First-principles data

Calculations on Ca2Bi2(PO4)3Cl (P1, no. 1) with r2SCAN+rVV10 yield a cell volume V (20 atoms) of 305.4 Å³.

Calculations on Pt2AlO4 (Fd-3m) with r2SCAN yield a cell volume V (56 atoms) of 646.7 Å³.

Calculations on Sm2OS2 (P2_1/c, no. 14) with r2SCAN yield a cell volume V of 412.6 Å³, a number of atoms in the cell of 20 and a volume per atom of 20.63 Å³.

With r2SCAN, we obtain for BaAl(PO4)2 (P-3m1, no. 164) a cell volume V of 162.4 Å³ and a number of formula units Z of 1.

Calculations on TaNi (Pm-3m, no. 221) with optB88-vdW yield a cell volume V (Z = 1) of 29.01 Å³ and a volume per atom of 14.51 Å³.

Calculations on SbSI (Pnma, no. 62) with HSE06+D3 yield a cell volume V (12 atoms) of 333.4 Å³.

Calculations on CaLaCo4As4 (P4/mmm, no. 123) with PBEsol yield a cell volume V (Z = 1) of 162.4 Å³ and a volume per atom of 16.24 Å³.

Calculations on TaGa2 (P4/mmm, no. 123) with r2SCAN yield a cell volume V of 61.01 Å³ and a number of formula units Z of 1.

With r2SCAN, we obtain for SrPtZn4 (P-6m2) a cell volume V of 109.7 Å³ and a number of atoms in the cell of 6.

With r2SCAN+U, we obtain for CaMn16O32 (P1, no. 1) a cell volume V of 543.9 Å³, a number of formula units Z of 1 and a volume per atom of 11.10 Å³.

Calculations on PtNi3Al4 (P4/mmm, no. 123) with MACE-MPA-0 (machine-learned potential) yield a cell volume V of 101.1 Å³ and a number of formula units Z of 1.

Calculations on Li3CuS2 (Ibam, no. 72) with HSE06 yield a cell volume V (Z = 4) of 385.2 Å³.

With LDA, we obtain for Na2Ba6BiSbO12 (R-3, no. 148) a cell volume V (hexagonal axes) of 1081 Å³ and a number of formula units Z of 3.

Calculations on Y3Cu3Sb4 (I-43d, no. 220) with r2SCAN yield a cell volume V (40 atoms) of 876.0 Å³ and a volume per atom of 21.90 Å³.

Calculations on zinc-blende AlAs (F-43m, no. 216) with optB88-vdW yield a cell volume V of 188.2 Å³ and a number of formula units Z of 4.

Calculations on MgFe2P2 (I4/mmm, no. 139) with r2SCAN yield a cell volume V of 128.3 Å³ and a number of formula units Z of 2.

With rigid-ion Morse (force field), we obtain for Mg3ZnSiGeO8 (P3m1, no. 156) a cell volume V of 154.2 Å³ and a number of formula units Z of 1.

Calculations on Ti2TaSb (P4/mmm, no. 123) with PBEsol yield a cell volume V of 70.08 Å³, a number of atoms in the cell of 4 and a volume per atom of 17.52 Å³.

With r2SCAN, we obtain for Mg2NbN3 (Cmc2_1, no. 36) a cell volume V (24 atoms) of 315.6 Å³.

Calculations on Ti2Si2O7 (C2/m) with r2SCAN+U yield a cell volume V of 243.3 Å³, a number of atoms in the cell of 22 and a volume per atom of 11.06 Å³.

With PBEsol, we obtain for TiPtAuAg (I-4m2) a cell volume V of 125.5 Å³ and a number of formula units Z of 2.

Calculations on Ti2MnIr2PdIn2 (P-4m2) with PBEsol yield a cell volume V (Z = 1) of 121.5 Å³.

Calculations on Mg3In28CrN32 (P3m1, no. 156) with r2SCANh yield a cell volume V of 961.9 Å³ and a number of atoms in the cell of 64.

Calculations on PdSn2 (Fm-3m, no. 225) with PET-OMAD-S (machine-learned potential) yield a cell volume V of 267.6 Å³, a number of formula units Z of 4 and a volume per atom of 22.30 Å³.